crystal & theory & result \\
\hline
tetragonal SnO$_{2}$ (110)/cubic RbCl (100) junction & r²SCAN+rVV10 & work of separation W$_{sep}$ 0.56 J/m2; shortest interatomic distance across the interface 2.55 Å; interface dipole Δ 2.39 eV \\
cubic Co$_{2}$MnSi (110)/L12 VIr$_{3}$ (110) junction & r²SCAN+rVV10 & work of separation W$_{sep}$ 5.13 J/m2; shortest interatomic distance across the interface 2.45 Å; ΔΦ (film relative to the substrate) 0.04 eV \\